First-principles data

We ran r²SCAN on the nickel sulfide Ni3S4 [Fd-3m, no. 227] and found that its net moment is 0.04 μB per atom.

When the tantalum boride Ta2B [I4/mcm, no. 140] is calculated with LDA (remark: doubtful: it includes the strain energy of another functional's geometry), the energy of formation is -0.53 eV per atom.

When In2AgSbTe2 [I-4m2, no. 119] (temperature: 300 K) is calculated with r2SCAN+rVV10, the lattice thermal conductivity (a) is 2.5 W/(m K), the lattice thermal conductivity (b) is 2.5 W/(m K) and the lattice thermal conductivity (c) is 1.7 W/(m K).

We ran r²SCAN on the lanthanum scandium magnesium oxide La2ScMgO [P4/mmm, no. 123] and found that its reflectance (450 nm) is 52 %, its reflectance (550 nm) is 57 %, its reflectance (633 nm) is 60 % and its reflectance (650 nm) is 59 %.

We ran r2SCAN+rVV10 on C16H20BrN [P21, no. 4] and found that its mean Bader charge (C) is 0.06 e, its mean Bader charge (H) is 0.02 e, its mean Bader charge (N) is -1.25 e and its mean Bader charge (Br) is -0.11 e.

We ran r²SCAN on La12Co5Au intermetallic [C2/m, no. 12] and found that its states at Fermi level with spin-orbit coupling is 0.67 per eV per atom.

We ran r²SCAN on AuSn2 intermetallic [Pnnm, no. 58] and found that its bulk modulus is 70 GPa.

When CrNi2Rh intermetallic [Pmm2, no. 25] is calculated with r²SCAN, the field gradient Vzz (Cr) is 2.33 ×10²¹ V/m², the field gradient's asymmetry (Cr) is 0.77, the quadrupole coupling size (Cr) is 8.45 MHz, the highest NQR line (Cr) is 4.63 MHz, the field gradient Vzz (Rh) is 2.33 ×10²¹ V/m² and the field gradient's asymmetry (Rh) is 0.23.

When the sodium scandium protactinium selenide Na4Sc3PaSe8 [R-3m, no. 166] is calculated with HSE, the calculated band gap is 0.00 eV.

We ran r2SCAN + SOC on p-type transport in HgCu2GeTe2Se2 [C2, no. 5] (remark: The undoped crystal's own electrons and holes change the coefficient by 10 μV/K or more up to 10¹⁹ per cm³ at 300 K, up to 10²⁰ at 600 K and up to 10²⁰ at 900 K, and the second set's often at heavier doping and lower temperature too. Those values, of which some even have their sign reversed, hang on the overlap, and on giving electrons and holes the same relaxation time. r2SCAN can close a real gap. HSE06 gives these bands a gap of 0.34 eV) and found that its highest power factor over relaxation time (with a coefficient of at least 100 microvolt per K, 300 K) is 4.1 ×10¹⁰ W/(m K² s) and its highest power factor over relaxation time (with a coefficient of at least 100 microvolt per K, 600 K) is 25 ×10¹⁰ W/(m K² s).

We ran r²SCAN on Ni2Pt2Al intermetallic [C2/m, no. 12] and found that its volume is 13.0 Å³ per atom.

When EuSi2O2N2 [P1] is calculated with r2SCAN shifted to the HSE06 gap, the refractive index at 589 nm (perpendicular to the ac plane) is 1.87, the refractive index at 589 nm (at 9° from a) is 1.92 and the refractive index at 589 nm (nearly perpendicular to the ab plane) is 2.02.